r2SCAN gives TiFeLaSrSiN₃ [P4/nmm] a conventional cell volume (16 atoms) of 240.5 Å³.